Computed values

According to r2SCAN+U, Ba24Mn7SiO40 in I-4m2 has an E_form of -2.71 eV atom⁻¹.
According to r2SCAN meta-GGA, Zn8Si18O41(BO3)2 in C2 has a static dielectric constant ε0 of 4.5.
According to r2SCAN meta-GGA, RhPtGe2 in Pmn21 has an absorption cross section per particle volume (C_abs/V) for a small sphere immersed in water, 400 to 700 nm of 10 μm²/μm³ and an absorption cross section per particle volume (C_abs/V) for a small sphere immersed in water, 700 to 1350 nm of 3.2 μm²/μm³.
At the r2SCAN+rVV10 with HSE06 band edges level, the Sb2Te(0001) (P-3m1)/AlGa3N4(010) (Cm) [wurtzite (11-20)] contact (remark: this method failed a lab check: a barrier's change between two metals on one substrate) shows an n-SBH of 1.85 eV and a p-SBH of 1.88 eV.
According to r2SCAN meta-GGA, the (102) face of Cu4TiS4 in I-42m (Cu4TiS4-terminated, with Cu4TiS4 beneath, from the bulk band edges) has a surface EA of 3.57 eV.
At the r2SCAN0 level, Tl2BiP2S7 in C2/c shows an a-axis lattice constant of 23.236 Å, a b of 6.764 Å, a c of 18.947 Å and a β of 120.71 deg.
According to r2SCAN meta-GGA, Sr2N2I in C2/c has a computed smallest direct band-gap energy Eg,dir of 0.33 eV and a computed band gap including spin-orbit coupling of 0.14 eV.
According to r2SCAN meta-GGA, LaMnSe3 in Pnma has a stiffness coefficient c11 of 101 GPa, a stiffness coefficient c12 of 47.4 GPa, a stiffness coefficient c13 of 58.0 GPa, a stiffness coefficient c22 of 110 GPa, a stiffness coefficient c23 of 47.2 GPa and a stiffness coefficient c33 of 118 GPa.
According to r2SCAN meta-GGA, the 119Sn Mössbauer effect in Ca3ScSn12 in P4/mmm has a mean IS (vs. CaSnO3 or SnO2) of 2.56 mm/s.
At the r2SCAN meta-GGA level, HfVRh6 in P4/mmm shows an interband ε2 at 3 eV of 20 and an interband ε2 at 5 eV of 9.7.
According to GGA-PBEsol, Ti2Nb2C3 in I4/mmm has a bulk resistivity at room temperature of 28.0 μΩ-cm.
According to r2SCAN meta-GGA, LaAgCu2F8 in I-4 has a saturation magnetic polarisation Js of 0.14 T.
According to r2SCAN meta-GGA, molybdenum digermanide in P6222 has an E_form of -0.05 eV atom⁻¹.
According to HSE06+D3(BJ), MoSSe in Cm (+2.25% biaxial strain in the (100) plane) has a computed minimum direct band gap of 1.695 eV, an energy difference ΔE with respect to the unstrained lattice of 15.48 meV per atom and a ⟨σ∥⟩ (tension positive) of 6.029 GPa.
According to r2SCAN meta-GGA, Ti6Ga2N in P4/mmm has a Ti 3d orbital occupancy per atom of 2.9, a normalized first moment of the occupied Ti 3d projected density of states about EF of -1.69 eV, a Ga 4s orbital occupancy per atom of 1.2, a normalized first moment of the occupied Ga 4s projected density of states about EF of -7.22 eV, a Ga 4p orbital occupancy per atom of 2.7 and a normalized first moment of the occupied Ga 4p projected density of states about EF of -2.70 eV.
At the r2SCAN + SOC level, La2(C4O4)(SO4)2·4H2O in P21/c shows a spin splitting of the valence band of 0.00 meV, a valence-band spin-splitting coefficient α of 0.00 eV Å, an energy separation of the spin-split conduction bands of 0.00 meV and a spin-splitting coefficient α for conduction electrons of 0.00 eV Å.
According to r2SCAN shifted to the HSE06 gap, rippite (KNbSi2O7) has an ordinary index no at 589 nm (E ⊥ c) of 1.73 and a refractive index nc at 589 nm of 1.78.
At the r2SCAN meta-GGA level, Sc2TiP3 in C2/m shows a modulus of elasticity in shear of 76.9 GPa, an E of 189 GPa, a Poisson ratio (ν) of 0.23, a volumetric mass density of 3.64 g/cc, a bulk modulus of elasticity of 115 GPa and a universal anisotropy index (5G_V/GR + KV/KR − 6) of 0.45.
According to r2SCAN meta-GGA, Ti2CrCoIr2Ga2 in P-4m2 has a ρλ along the worst axis of 105 ×10⁻¹⁶ Ω m² and a spin polarization of the current of -90 %.
According to HSE06 hybrid DFT, VCoRuSn in F-43m has a computed energy gap of 0.55 eV.
At the GGA-PBEsol level, the (11-20) face of SrLaPt2As2 in P-3m1 (8.6 Å film) shows an electron work function of 3.99 eV.
According to r2SCAN+rVV10, arsenolite (As4O6) in Fd-3m has an O NQCC (absolute value) of 7.62 MHz and a highest O NQR frequency of 2.11 MHz.
According to r2SCAN meta-GGA, Ir2PdSn4 in R-3m has an a-axis lattice constant of 4.205 Å and a c of 28.25 Å.
At the r2SCAN+rVV10 level, Tl4Ce3MnSe8 in R-3m shows an average QTAIM atomic volume of Tl of 31.0 Å^3, an average QTAIM atomic volume of Ce of 20.5 Å^3, an average QTAIM atomic volume of Mn of 13.8 Å^3 and an average QTAIM atomic volume of Se of 33.4 Å^3.
At the GW (G0W0@r2SCAN) level, CuCd2InS4 in I-42m shows a quasiparticle renormalization factor Z at the VBM of 0.69 and a quasiparticle renormalization factor Z at the CBM of 0.79.
At the DD-RSH-CAM level, Nd on Ba's site in Ba2NdSbO6 in R-3 (remark: 4f levels left out) shows a (1−/1+) transition level above the valence band of 5.31 eV and a (1−/1+) transition level below the conduction band of 1.83 eV.
According to DD-r2SCANH with spin-orbit coupling, MgHgS2 in P-4m2 has a difference between the lowest direct and fundamental band gaps (E_dir − Eg) in DD-r2SCANH of 0.00 eV.
At the HSE06 hybrid DFT level, La_Ca in Ca2GeSiN4 in I-4 (site 2a at 0 0 0) shows a (1−/1+) transition level above the valence band of 3.95 eV, a (1−/1+) transition level below the conduction band of 1.06 eV, a (3−/1−) transition level above the valence band of 4.31 eV and a (3−/1−) transition level below the conduction band of 0.70 eV.
According to r2SCAN + SOC, ScNi12 in I4/mmm has a spin magnetization of 0.55 T.
At the r2SCAN meta-GGA level, SrCu3S4 in Cmmm shows a V/N of 22.0 Å^3/atom.
At the r2SCAN with HSE06 band edges level, Se_O in Y2Hf2O5Se2 in I4/mmm (site 2a at 0 0 0, in the growth that favours it most) shows a formation energy at the VBM for charge state 0 of 1.37 eV.
At the GGA-PBEsol level, PdSn4 in Ccce (+3% uniaxial strain along [100]) shows an electronic DOS in a window of about ±0.2 eV centered on the Fermi energy of 0.410 states/eV per atom and an axial stress under uniaxial loading (tensile positive) of 2.417 GPa.